Al7P3As4 (R3m), neutral As vacancy (site 4 of 4), 42-atom cell | LAK | theoretical E_gap (HOMO-LUMO): 0.000 eV